- Sr6N3H2I (P-3m1): r2SCAN meta-GGA volume of the unit cell 266.0 Å³, number of formula units Z 1, volume per atom 22.17 Å³
- Ti5B6 (Cmmm, no. 65): r2SCAN meta-GGA volume of the unit cell (Z = 2) 220.2 Å³
- cesium hexafluoronickelate(IV) (Cs2NiF6) (Fm-3m, no. 225): DFT (PBEsol) volume of the unit cell 691.7 Å³, number of atoms in the cell 36
- ordered W0.75Mo0.25S0.5Se1.5 (P3m1, no. 156): PBE+D3(BJ) volume of the unit cell (12 atoms) 230.3 Å³
- NiAuAgIn2 (P3m1, no. 156): MACE-MPA-0 (machine-learned potential) volume of the unit cell (Z = 1) 98.97 Å³
- rock-salt yttrium monosulfide (Fm-3m, no. 225): r2SCAN0 volume of the unit cell (Z = 4) 167.0 Å³
- lead hafnate (PbHfO3) (P4mm, no. 99): SevenNet-l3i5 (machine-learned potential) volume of the unit cell 72.62 Å³, number of atoms in the cell 5
- CsNa2Pb2Cl7 (P4/mmm, no. 123): r2SCAN meta-GGA volume of the unit cell 369.8 Å³, number of formula units Z 1
- Po3TeCl4 (Cm, no. 8): HSE06+D3(BJ) volume of the unit cell (Z = 2) 468.2 Å³
- ZrNb2Al2 (P4/mbm): vdW-DF2 volume of the unit cell (Z = 2) 189.5 Å³, volume per atom 18.95 Å³
- Fe4PdPt3 (Pmmm, no. 47): r2SCAN meta-GGA volume of the unit cell 110.9 Å³, number of atoms in the cell 8, volume per atom 13.86 Å³
- BiGaO2 (P-1, no. 2): r2SCAN+rVV10 volume of the unit cell 509.4 Å³, number of atoms in the cell 32, volume per atom 15.92 Å³